formula	symmetry	method	result
PuSrRbCl6	P-31c, #163	r2SCAN+U	mean Bader effective charge Q_B of Rb 0.90 e; mean Bader effective charge Q_B of Sr 1.64 e; mean Bader effective charge Q_B of Pu 2.07 e; mean Bader effective charge Q_B of Cl -0.77 e
HfSnSSe3	P3m1, #156	rVV10	formation energy per atom -0.83 eV per atom